When Sr2RhCu (space group No. 160) is calculated with r2SCAN+rVV10, the modulus of elasticity in shear is 12.2 GPa, the Young's modulus is 32.1 GPa, the Poisson ratio is 0.32, the theoretical density is 4.64 g/cc, the incompressibility K is 26.2 GPa and the universal anisotropy is 4.4.
We ran r²SCAN on Zr2SbO3 (space group P4/nmm) and found that its modulus of elasticity in shear is 80 GPa and its Young's modulus is 207 GPa.
We ran r2SCAN+U on Ba10HgPtV6O24 (space group P-3) and found that its modulus of elasticity in shear is 27 GPa and its Young's modulus is 70 GPa.
When BaMnFeF7 (space group No. 14) is calculated with r2SCAN+U, the modulus of elasticity in shear is 21.1 GPa, the Young's modulus is 56.4 GPa, the Poisson ratio is 0.34, the theoretical density is 4.58 g/cc, the incompressibility K is 56.6 GPa and the universal anisotropy is 1.4.